r2SCAN+rVV10 predicts that Im-3m Na(100) on Pm-3m TiIr3(100) has a work of separation of 1.89 J/m², a shortest distance across of 2.85 Å and a contact potential of -2.45 eV.

r2SCAN+rVV10 predicts that P-4m2 CdZnTe2(100) [zincblende (110)] on Pnma LaCrO3(001) has a work of separation of 0.78 J/m², a shortest distance across of 1.95 Å and an interface dipole of 0.64 eV.

r2SCAN+rVV10 gives cubic SrO(100)/rhombohedral ZnTiO3(10-14), fit 2 a work of separation of 0.792 J/m², a shortest distance across of 1.83 Å and an interface dipole of -1.66 eV.

r2SCAN+rVV10 predicts that hexagonal Ti2InN(0001)/orthorhombic NiSb2(010) has a work of separation of 2.83 J/m², a shortest distance across of 2.56 Å and a contact potential of 0.12 eV.